r2SCAN+rVV10 run on TaIrSn (F-43m), (111) surface (remark: may be polar) finished: surface energy = 2.4 J/m²
r²SCAN run on trimolybdenum phosphide (Mo₃P) (I-42m), (110) slab, Mo-terminated, with 2 Mo beneath finished: surface energy = 1.8 J/m²